Computed values

compound & space group & system & functional & unit-cell parameter a [angstrom] & lattice parameter c [angstrom] & mass density [g cm⁻³] & ⟨d$_{NN}$⟩ [angstrom] & smallest first-neighbour distance of sulfur [angstrom] & first-shell S bond distance (max.) [angstrom] & measured \\
\hline
tetragonal PtS & P4$_2$/mmc, No. 131 & under 10 GPa & PBEsol & 3.356 & 6.086 & 11.00 & 2.265 & 2.265 & 2.265 & PtS (cooperite, P42/mmc) at ambient pressure: a = 3.47, c = 6.1 Å, density = 10.254 g/cm³ (298 K, X-ray diffraction) \\